Calculated properties

DFT (PBE) run on CsLiPtSe₃ (space group C2/m) finished: heat of formation = -0.77 eV atom⁻¹